First-principles data

Formula & Space group & Method & Remark & Result \\
\hline
PtSn$_4$ & Ccce & SevenNet-0 (machine-learned potential) & - & conventional cell volume (Z = 4) 496.2 Å³ \\
β-MgPd$_3$ & - & r2SCAN & - & conventional cell volume 60.80 Å³; number of formula units Z 1; volume per atom 15.20 Å³ \\
Zn$_5$CdTe$_6$ & P31m & PET-OMAD-S (machine-learned potential) & - & conventional cell volume (Z = 1) 347.8 Å³ \\
Pt$_2$Te & P6$_3$/mmc & PET-OMat-S (machine-learned potential) & - & conventional cell volume 119.7 Å³; number of atoms in the cell 6; volume per atom 19.94 Å³ \\
AuGaO$_2$ & R-3m & PBEsol & - & conventional cell volume (hexagonal axes, 12 atoms) 143.5 Å³ \\
LiLuZn & P-62m & r2SCAN & - & conventional cell volume 179.4 Å³; number of atoms in the cell 9 \\
In$_4$As$_3$Sb & R3m & PBEsol & - & conventional cell volume (hexagonal axes, 24 atoms) 714.2 Å³ \\
IrTaO4 & P2/c & PBEsol & - & conventional cell volume 131.9 Å³; number of atoms in the cell 12; volume per atom 10.99 Å³ \\
SbS$_2$ & P2$_1$/c & r2SCAN+rVV10 & - & conventional cell volume (12 atoms) 283.6 Å³; volume per atom 23.63 Å³ \\
Rb$_2$MoO$_4$ & Fd-3m & r2SCAN+rVV10 & - & conventional cell volume (Z = 8) 1072 Å³; volume per atom 19.14 Å³ \\
FeNi2Ge & P4/mmm & r2SCAN & not the ground state; doubtful & conventional cell volume 46.17 Å³; number of atoms in the cell 4 \\
VIr$_7$ & Fm-3m & rSCAN & - & conventional cell volume (Z = 4) 451.3 Å³ \\